DFT results

compound, symmetry, case, theory, remark, result
strontium niobium nitride (Sr2NbN3), #15, "N-site vacancy, site 8f at 0.17 0.34 0.37", r²SCAN with HSE06 band edges, further charges may be stable, PL band width W(300 K) for electron capture by the +2 state 0.41 eV
yttrium platinum selenide (Y6PtSe5), #12, -, r²SCAN, -, "width of the photon-energy range with hyperbolic dispersion 0.00 eV; mean ε2 over 800–2500 nm (interband only, no Drude term) 23"
orthorhombic BaNb2O6 (010)/antifluorite K2S (110) heterointerface, -, -, r²SCAN+rVV10 with HSE06 band edges, -, ΔE_v (film relative to the substrate) -2.50 eV; ΔE_c (film relative to the substrate) -1.51 eV
potassium lead neptunium oxide (K4PbNp3O12), #229, -, r²SCAN, -, energy above the convex hull 0.0 meV per atom; cohesion energy 5.34 eV per atom; density 6.49 g/cm^3; spin-orbit-corrected formation energy per atom -2.687 eV per atom